First-principles data

Crystal & Space group & Method & Remark & Result \\
\hline
Ag2Zn3F8 & C2/m & hybrid DFT (HSE06) & - & electronic permittivity 2.40; refractive index 1.55; birefringence 0.031; reflectance below the gap 0.046; electronic polarisability 13.7 Å³ per formula unit \\
RbLuS2 & R-3m & r2SCAN and r2SCAN+rVV10 & - & electronic permittivity 4.57; ionic permittivity 6.11; refractive index 2.14; birefringence 0.213; reflectance below the gap 0.132; electronic polarisability 13.3 Å³ per formula unit \\
InSn2Br5 & I4/mcm & r2SCAN and r2SCAN+rVV10 & has imaginary modes & electronic permittivity 6.01; refractive index 2.45; birefringence 0.202; reflectance below the gap 0.177; electronic polarisability 36.4 Å³ per formula unit; highest polar longitudinal frequency 183 cm-1 \\
iridarsenite (iridium diarsenide) & - & hybrid DFT (HSE06) & - & electronic permittivity 16.5; refractive index 4.07; birefringence 0.168; reflectance below the gap 0.366; electronic polarisability 10.6 Å³ per formula unit \\
Cs2B12Br12 & R-3 & r2SCAN and r2SCAN+rVV10 & - & electronic permittivity 3.18; ionic permittivity 1.03; refractive index 1.78; birefringence 0.024; reflectance below the gap 0.079; electronic polarisability 62.2 Å³ per formula unit \\
PrBi2O4Cl & P4/mmm & hybrid DFT (HSE06) & - & electronic permittivity 4.92; refractive index 2.22; birefringence 0.164; reflectance below the gap 0.143; electronic polarisability 19.1 Å³ per formula unit \\
Sc2WO6 & P42/mnm & hybrid DFT (HSE06) & - & electronic permittivity 4.58; refractive index 2.14; birefringence 0.089; reflectance below the gap 0.132; electronic polarisability 13.7 Å³ per formula unit \\
Tl2CdGeTe4 & I-42m & r2SCAN and r2SCAN+rVV10 & - & electronic permittivity 11.9; ionic permittivity 14.3; refractive index 3.45; birefringence 0.089; reflectance below the gap 0.303; electronic polarisability 47.4 Å³ per formula unit \\
Ca2CrAsO6 & P21/m & r2SCAN+U and HSE06 & - & electronic permittivity 4.21; ionic permittivity 49.5; refractive index 2.05; birefringence 0.056; reflectance below the gap 0.119; electronic polarisability 13.1 Å³ per formula unit \\
Sr2TaMoO6 & Fm-3m & r2SCAN+U and HSE06 & has imaginary modes & electronic permittivity 5.29; refractive index 2.30; birefringence 0.000; reflectance below the gap 0.155; electronic polarisability 18.7 Å³ per formula unit; highest polar longitudinal frequency 771 cm-1 \\
Sr2PrSbO6 & P21/c & DFT (r2SCAN) & - & electronic permittivity 3.79; ionic permittivity 13.7; refractive index 1.95; birefringence 0.015; reflectance below the gap 0.103; electronic polarisability 17.2 Å³ per formula unit \\
AgCrF4 & P21/c & hybrid DFT (HSE06) & - & electronic permittivity 2.70; refractive index 1.64; birefringence 0.059; reflectance below the gap 0.059; electronic polarisability 6.66 Å³ per formula unit \\
SiPN3 & P21 & hybrid DFT (HSE06) & - & electronic permittivity 3.84; refractive index 1.96; birefringence 0.114; reflectance below the gap 0.105; electronic polarisability 6.50 Å³ per formula unit \\
MgSi2O5 & P-1 & DFT (r2SCAN) & - & electronic permittivity 2.29; lowest optical vibration at Γ 61 cm⁻¹; highest vibration at Γ, with the longitudinal shift 1262 cm⁻¹ \\
Na2Sb4O11 & R-3c & hybrid DFT (HSE06) & - & electronic permittivity 3.69; lowest optical vibration at Γ 80 cm⁻¹; highest vibration at Γ, with the longitudinal shift 864 cm⁻¹ \\
Gd3MoO7 & Pnma & hybrid DFT (HSE06) & - & electronic permittivity 4.52; refractive index 2.12; birefringence 0.087; reflectance below the gap 0.130; electronic polarisability 19.2 Å³ per formula unit \\